Computed values

1. MnSn2F6 in C2/c: r2SCAN+U+rVV10 electron effective mass 1.00 mₑ
2. Fd-3m Bi2Ru2O7(111) on P6/mmm LaGa2(0001): r2SCAN+rVV10 ideal work of separation 4.32 J/m², shortest nearest-neighbor distance across the interface 1.97 Å
3. Ca2CoPt4Ge3 in No. 115: DFT (r2SCAN) mass density 10.4 g/cm3
4. AgIn3P2Te2 in P-4m2, Mg on In's site, site 1d at 0 0 0.5: hybrid DFT (HSE06) acceptor ionization energy (-/0) 0.05 eV, Ec − ε(-/0) 0.68 eV
5. CsGa3 in No. 119, positive charge carriers (holes): r2SCAN + SOC (remark: The undoped crystal's own electrons and holes change the coefficient by 10 μV/K or more up to 10¹⁹ per cm³ at 600 K and up to 10²⁰ at 900 K, and the second set's often at heavier doping and lower temperature too. Those values hang on the gap, and on giving electrons and holes the same relaxation time. r2SCAN usually makes a gap too narrow. HSE06 gives these bands a gap of 0.43 eV) Seebeck coefficient (1e+18 cm⁻³ doping, 600 K) 94 μV/K, Seebeck coefficient (1e+19 cm⁻³ doping, 600 K) 318 μV/K, Seebeck coefficient (1e+20 cm⁻³ doping, 600 K) 250 μV/K, Seebeck coefficient (1e+21 cm⁻³ doping, 600 K) 81 μV/K
6. Mn3Ir5 in No. 65: DFT-PBEsol EPC constant λ for minority-spin electrons 0.27, λtr (minority spin) 0.28
7. PdS2 monolayer on a Mg(0001) electrode: r2SCAN+rVV10 (remark: the sheet didn't stay whole) energy per unit area to separate the interface into unrelaxed slabs 2.90 J/m², out-of-plane spacing between the 2D layer and the electrode 1.54 Å, contact work function 3.82 eV, vacuum-level shift ΔE_vac upon sheet adsorption 1.33 eV
8. Sc3Mg8 in R-3m: DFT (r2SCAN) heat of formation -0.02 eV/atom